At the PBEsol level, CaN4Si2Zn (I-4) shows a unit cell volume (16 atoms) of 178.7 Å³.
At the HSE06 level, Zn (Fm-3m) shows a unit cell volume (4 atoms) of 60.65 Å³.
At the SevenNet-l3i5 (machine-learned potential) level, AlF3H2O2Pb (P-1) shows a unit-cell volume (18 atoms) of 206.7 Å³.
At the rVV10 level, OPt4S2SeTe4 (Cm) shows a unit-cell volume (Z = 2) of 521.7 Å³.
At the PET-OMAD-S (machine-learned potential) level, C2MoV (P-3m1) shows a unit cell volume (Z = 1) of 38.42 Å³.
At the HSE06 level, Cl4Cs2F2Ge (I4/mmm) shows a unit-cell volume (Z = 2) of 537.1 Å³ and a volume per atom of 29.84 Å³.
At the r2SCAN level, Cl6MgZr (P-31c) shows a conventional cell volume of 432.0 Å³ and a number of atoms in the cell of 16.
According to r2SCAN, O6ReSb (P21/m) has a volume of the unit cell (16 atoms) of 196.8 Å³.
At the LDA level, S3Sb4Se3 (Pmn21) shows a unit cell volume of 493.5 Å³ and a number of atoms in the cell of 20.
According to PBE+D3(BJ), HfPt2SSe5 (Cm) has a volume of the unit cell (18 atoms) of 385.0 Å³ and a volume per atom of 21.39 Å³.
At the r2SCAN level, Chevrel-phase CuMo3S4 (P-1) shows a volume of the unit cell of 273.6 Å³, a number of formula units Z of 2 and a volume per atom of 17.10 Å³.
At the rev-vdW-DF2 level, AlGaO3 (Cmc21) shows a cell volume (Z = 4) of 201.7 Å³.
At the r2SCAN+rVV10 level, AuBa8N4 (R-3m) shows a volume of the unit cell (hexagonal axes, 39 atoms) of 1280 Å³ and a volume per atom of 32.83 Å³.
According to MACE-MPA-0 (machine-learned potential), ceria (CeO2) has a unit cell volume (Z = 4) of 162.9 Å³.
According to PBEsol, Cd5Li4 (I4/mmm) has a unit cell volume (18 atoms) of 336.0 Å³ and a volume per atom of 18.67 Å³.
According to HSE06, BaCuSF (P4/nmm) has a unit cell volume (8 atoms) of 153.5 Å³.
At the r2SCAN level, CrF36Y11 (P1) shows a volume of the unit cell (48 atoms) of 550.1 Å³.
At the r2SCAN+rVV10 level, Bi2Cs5Li (P63/mmc) shows a unit cell volume (16 atoms) of 830.1 Å³.
At the LDA level, Al2PSb (P3m1) shows a unit-cell volume of 95.77 Å³ and a number of formula units Z of 1.
According to r2SCAN, Au3IK4 (R-3m) has a volume of the conventional unit cell (hexagonal axes) of 790.3 Å³ and a number of formula units Z of 3.
According to r2SCAN+rVV10, Sr5Mo2N7 (P-1) has a volume of the conventional unit cell (28 atoms) of 491.7 Å³ and a volume per atom of 17.56 Å³.
At the TM level, Ru3Si (Fm-3m) shows a cell volume (Z = 4) of 214.3 Å³ and a volume per atom of 13.39 Å³.
According to PBEsol, InScZr2 (P4/mmm) has a unit cell volume (4 atoms) of 86.00 Å³ and a volume per atom of 21.50 Å³.
At the HSE06+D3 level, H4N2O2 (Imm2) shows a unit cell volume (Z = 2) of 171.4 Å³ and a volume per atom of 10.71 Å³.